First-principles data

Task: estimate the r2SCAN result for Ti2As (space group I4/mmm) (remark: metallic, and in good metals electrons carry most of the heat).
Answer: bulk/shear modulus ratio 2.17, speed of longitudinal sound waves 6.25 km/s, v$_t$ 3.34 km/s, Debye velocity 3.73 km/s, Debye temperature θ$_D$ 441 K and lower limit of lattice thermal conductivity 1.1 W/m·K

Q: What does r2SCAN give for Cu2Au3 (space group Immm) (remark: metallic, and in good metals electrons carry most of the heat)?
A: The bulk/shear modulus ratio is 5.21, the speed of longitudinal sound waves is 3.51 km/s, the v$_t$ is 1.37 km/s, the Debye velocity is 1.55 km/s, the Debye temperature θ$_D$ is 187 K and the lower limit of lattice thermal conductivity is 0.57 W/m·K.

Task: estimate the r2SCAN result for RhLa$_6$Ge$_2$ (space group P$\bar{6}$2m) (remark: metallic, and in good metals electrons carry most of the heat).
Answer: bulk/shear modulus ratio 2.88, speed of longitudinal sound waves 3.37 km/s, v$_t$ 1.64 km/s, Debye velocity 1.84 km/s, Debye temperature θ$_D$ 179 K and lower limit of lattice thermal conductivity 0.39 W/m·K

Task: estimate the r²SCAN+rVV10 result for C$_{11}$H$_{15}$N$_3$O$_3$ (space group P2$_1$).
Answer: bulk/shear modulus ratio 2.76, speed of longitudinal sound waves 3.47 km/s, v$_t$ 1.72 km/s, Debye velocity 1.93 km/s, Debye temperature θ$_D$ 280 K and lower limit of lattice thermal conductivity 0.92 W/m·K

Task: estimate the r2SCAN result for calcium-ferrite-type Ga$_2$CaO$_4$.
Answer: bulk/shear modulus ratio 1.85, speed of longitudinal sound waves 7.62 km/s, v$_t$ 4.27 km/s, Debye velocity 4.75 km/s, Debye temperature θ$_D$ 651 K and lower limit of lattice thermal conductivity 1.9 W/m·K

Q: What does r²SCAN+rVV10 give for Tm$_2$BaTe$_4$ (space group Pnma)?
A: The bulk/shear modulus ratio is 1.86, the speed of longitudinal sound waves is 3.41 km/s, the v$_t$ is 1.91 km/s, the Debye velocity is 2.12 km/s, the Debye temperature θ$_D$ is 195 K and the lower limit of lattice thermal conductivity is 0.38 W/m·K.

Q: What does r2SCAN give for Ta8B11 (space group Imm2) (remark: metallic, and in good metals electrons carry most of the heat)?
A: The bulk/shear modulus ratio is 1.32, the speed of longitudinal sound waves is 6.79 km/s, the v$_t$ is 4.16 km/s, the Debye velocity is 4.60 km/s, the Debye temperature θ$_D$ is 628 K and the lower limit of lattice thermal conductivity is 1.8 W/m·K.

Task: estimate the r²SCAN+U result for BaCrSbO6 (space group P312).
Answer: bulk/shear modulus ratio 2.53, speed of longitudinal sound waves 5.36 km/s, v$_t$ 2.73 km/s, Debye velocity 3.05 km/s, Debye temperature θ$_D$ 371 K and lower limit of lattice thermal conductivity 1.0 W/m·K